Simulation summary

At the PBEsol level, V2O5 (space group Pmm2) shows a cell volume V (14 atoms) of 146.1 Å³. At the r2SCAN+rVV10 level, NiAlAsSe (space group P3m1) shows a volume of the conventional unit cell of 152.1 Å³, a number of atoms in the cell of 8 and a volume per atom of 19.01 Å³.